First-principles data

Task: estimate the MACE-MPA-0 (machine-learned potential) result for Y₆InBiO₂ [Fm3̄m].
Answer: ΔEf -1.47 eV atom⁻¹

Q: What does vdW-DF-C09 give for SrTi₂Pt₂ [I4/mmm] (remark: doubtful: it includes the strain energy of another functional's geometry)?
A: The ΔEf is -0.77 eV atom⁻¹.

Task: estimate the r2SCAN+SOC result for SrYPb₄ [I4̄m2].
Answer: ΔEf -0.36 eV atom⁻¹

Task: estimate the r2SCAN+D3(BJ) result for ordered CaMgSe₀.₂₅S₀.₂₅Te₁.₅ [Pm] (remark: doubtful: it includes the strain energy of another functional's geometry).
Answer: ΔEf -1.47 eV atom⁻¹